DFT results

Compound  Space group  Case  Functional  Remark  Result
(101) scheelite strontium tungsten oxide surface  -  Sr-terminated, with O beneath  r2SCAN  -  surface relaxation Δz of the outer Sr atoms (relative to the slab center, outward positive) -0.27 Å
tetragonal SmHf2Rh3  P4/mmm, No. 123  -  r2SCAN  -  surface energy of the most stable facet and termination 1.25 J m-2; work function Φ for the most stable facet and termination 2.05 eV; proportion of rhodium on the lowest-energy crystal face as viewed from above 50 %
monoclinic RhI2Br  C2/m, No. 12  -  HSE06  -  calculated E_gap 1.8 eV
trigonal KNaTeBr6  P312, No. 149  -  r2SCAN+rVV10  -  effective hole mass parallel to the ab plane 9.3 mₑ; hole effective mass along [001] 2.8 mₑ
orthorhombic RbInSe  Cmcm, No. 63  +2% strain applied along the [010] axis  HSE06  doubtful: the run may have ended in a false, metastable or unconverged electronic or spin state  calculated lowest direct bandgap 0.389 eV; strain energy 1.536 meV per atom; uniaxial normal stress (compression negative) 1.123 GPa
orthorhombic Ba6Ti5OS15  C2221, No. 20  -  HSE06  -  calculated E_gap 1.5 eV
BaPd5  P6/mmm  Au substituting for Pd (8-fold site), 1 in 30  PBEsol  -  energy of substitution -0.4 eV
Sc3InO6  R-3  -  PBEsol  -  elastic stiffness coefficient c33 248.9 GPa; elastic stiffness coefficient c44 72.05 GPa; VRH Poisson's ratio 0.319; polycrystalline longitudinal elastic wave velocity v_l 7.535 km/s; isotropic aggregate V_S 3.882 km/s; θ_D from elastic constants 563.0 K
orthorhombic TiCrGe  Pnma, No. 62  -  r2SCAN  -  largest sphere-integrated spin magnetisation 2.64 μ_B; min E(other magnetic orders) − min E(altermagnetic orders) -410 meV per magnetic atom
Y2ScMgN  P4/mmm  -  r2SCAN  -  L* value 73; CIELAB a* 0.00; CIELAB b* (+ yellow, − blue) 0.00; C*_ab 0.00
tetragonal CuGaS2(101) covered by tetragonal Ta2Ni(101)  -  -  r2SCAN+rVV10  this method failed a lab check: work of separation  ideal work of separation 2.68 J m-2
(201) tetragonal Zr2OsPtSb2 surface  P-4m2, No. 115  -  PBEsol  may be polar  specific surface energy 1.8 J m-2
cubic Na3AgCl3Br  Pm-3m, No. 221  -  PBEsol  -  G_VRH 13.81 GPa; Hill Young's modulus E_H 36.07 GPa; elastic stiffness coefficient c11 58.53 GPa; elastic stiffness coefficient c12 17.22 GPa; elastic stiffness coefficient c44 10.49 GPa; Γ-point frequency of the computational cell's topmost phonon branch 211.6 cm-1
orthorhombic V3Cr3Mn2  Pmmm, No. 47  -  r2SCAN  -  stiffness matrix element C44 70.4 GPa; stiffness matrix element C55 73.5 GPa; stiffness matrix element C66 119 GPa
La2Ta2O7F2  C2/m  at 600 K  r2SCAN  -  median phonon MFP for thermal transport 9.9 nm; median group velocity of heat-carrying phonons 2.6 km/s; median relaxation time τ of the heat carriers 3.0 ps
monoclinic Hf3Zr2TaN6  C2/m, No. 12  -  r2SCAN  -  light transmittance τ_v of a 10 nm layer 47 %; energy width ΔE of the hyperbolic window 0.00 eV; mean interband ε″ (800–2500 nm) 43
cubic Ca3Rh4Ge4  I-43m, No. 217  -  r2SCAN  -  shear modulus 41 GPa; elastic modulus 110 GPa
hexagonal diyttrium dioxide sulfide  P-3m1, No. 164  evaluated at temperature T = 600 K  r2SCAN  -  cubic anharmonic force as a percentage of the harmonic force at classical thermal displacements 20; four-phonon scattering as a percentage of all scattering of heat-carrying phonons 7; percent of lattice heat conduction due to interband phonon tunneling 3
orthorhombic YSc5Ni2  Cmcm, No. 63  -  r2SCAN  -  4d orbital population per Y atom (occupied states) 2.2; normalized first moment of the occupied Y 4d projected density of states about E_F -1.44 eV; 3d orbital population per Sc atom (occupied states) 1.9; normalized first moment of the occupied Sc 3d projected density of states about E_F -1.32 eV; 3d orbital population per Ni atom (occupied states) 8.9; normalized first moment of the occupied Ni 3d projected density of states about E_F -2.25 eV
triclinic C10H16O4S2  P-1, No. 2  -  r2SCAN+rVV10  -  mean atoms-in-molecules (AIM) basin volume for C 7.7 Å^3; mean atoms-in-molecules (AIM) basin volume for H 5.9 Å^3; mean atoms-in-molecules (AIM) basin volume for O 15.3 Å^3; mean atoms-in-molecules (AIM) basin volume for S 25.0 Å^3
triclinic C14H13F3O5  P-1, No. 2  -  r2SCAN+rVV10  -  effective mass of electrons at an angle of 9° to the crystallographic b axis 2.3 mₑ; m_e* at 2° from a 6.6 mₑ; electron effective mass at 2° from c* 30 mₑ
GaCrGeO6  P42nm  at 300 K  r2SCAN+U  -  lattice thermal conductivity κ_L in the a direction 9.9 W/m·K; lattice thermal conductivity along the b axis 9.9 W/m·K; κ_lat (c axis) 13 W/m·K
HfNb2Mo  Immm  -  r2SCAN  -  imaginary dielectric function ε_2 (interband only) at 0.5 eV 74; imaginary dielectric function ε_2 (interband only) at 0.75 eV 38; imaginary dielectric function ε_2 (interband only) at 1 eV 29; imaginary dielectric function ε_2 (interband only) at 1.25 eV 29; imaginary dielectric function ε_2 (interband only) at 1.5 eV 25; imaginary dielectric function ε_2 (interband only) at 2 eV 24
BaSm2S4  Pnma  -  r2SCAN+rVV10  -  electron density-of-states effective mass 0.59 mₑ; effective conduction band density of states (300 K) 1.1e+19 cm⁻³; energy offset of the second conduction band from the first 0.25 eV; effective mass (holes) 1.1 mₑ; hole DOS effective mass 1.4 mₑ; effective valence band density of states (300 K) 4.1e+19 cm⁻³